Simulation summary

Task: estimate the r2SCAN meta-GGA result for HfPdCuIn (F-43m) (+4.5% biaxial strain in the (110) plane, other dimensions held) (remark: without LO-TO splitting).
Answer: highest Γ-point phonon frequency 142 1/cm

Q: What does r2SCAN meta-GGA give for Ta4BC2 (Cmcm)?
A: The V_zz at the B nucleus is 0.89 ×10²¹ V/m², the (V_xx − V_yy)/V_zz at the B site is 0.60, the B NQCC (absolute value) is 0.875 MHz, the highest-frequency B NQR line is 0.463 MHz, the V_zz at the C nucleus is -0.82 ×10²¹ V/m² and the (V_xx − V_yy)/V_zz at the C site is 0.16.

Q: What does r2SCAN meta-GGA give for Zr6ZnAs2 (P-62m)?
A: The avg. Bader vol. (Zr) is 18.1 Å^3, the avg. Bader vol. (Zn) is 20.8 Å^3 and the avg. Bader vol. (As) is 25.8 Å^3.

Task: estimate the r2SCAN meta-GGA result for La2CuAl7 (P4mm).
Answer: reflectance (λ = 450 nm) 59 %, reflectance (λ = 550 nm) 60 %, reflectance (λ = 633 nm) 61 % and reflectance (λ = 650 nm) 61 %

Task: estimate the r2SCAN+rVV10 result for rhodium(111) on a tantalum pentoxide (111) substrate.
Answer: film–substrate separation 1.89 Å

Q: What does HSE06 hybrid DFT give for Mn3ZnC (Pm-3m) (+2.4% biaxial strain in the (110) plane)?
A: The lowest zone-center optical phonon frequency (negative if imaginary) is 123.3 1/cm.

Task: estimate the r2SCAN+rVV10 shifted to the HSE06 gap result for RbKBi2S4 (C2).
Answer: calculated excess of the optical onset over the energy gap 0.19 eV, optical absorption edge at 10 μm⁻¹ (direct transitions only) 3.10 eV, α at 589 nm (direct transitions only) 0.00 per μm and theoretical maximum power conversion efficiency of a 0.5 μm thick solar cell from direct absorption 12.4 %

Q: What does r2SCAN with HSE06 band edges give for a Cl-on-O substitution in rhombohedral lanthanum aluminium oxide (R-3c) (at the chemical potential limit most favorable to the defect) (remark: further charges may be stable)?
A: The formation energy with the Fermi level at midgap is 2.34 eV.